Computed values

Nd2ZrSe5 in Pnma by r2SCAN meta-GGA -> bulk modulus K 72 GPa
Ca3(BO3)As in P6_3/mmc, no. 194 by r2SCAN meta-GGA -> bulk modulus K 70 GPa
Ta3W2Co in P4/mmm, no. 123 by SevenNet-l3i5 (machine-learned potential) -> bulk modulus K 247 GPa
Mg2VF6 in P4_2/mnm, no. 136 by r2SCAN+U -> bulk modulus K 105 GPa
KScO2 in R-3m, no. 166 by r2SCAN meta-GGA -> bulk modulus K 109 GPa
Hf3Ni8Ga in R3m, no. 160 by r2SCAN meta-GGA -> bulk modulus K 191 GPa
manganese(II) iodate in P2_1, no. 4 by r2SCAN meta-GGA -> bulk modulus K 31 GPa
Pt8Al2Sb in C2/m, no. 12 by r2SCAN meta-GGA -> bulk modulus K 186 GPa
Y3ScO6 in Ia-3, no. 206 by r2SCAN meta-GGA -> bulk modulus K 153 GPa
Ba4WN4Cl2 in P2_1/m, no. 11 by r2SCAN+rVV10 -> bulk modulus K 34 GPa
Pd6InSb2 in P-62m, no. 189 by r2SCAN meta-GGA -> bulk modulus K 138 GPa
LaRh2As2 in P4/nmm, no. 129 by r2SCAN meta-GGA -> bulk modulus K 142 GPa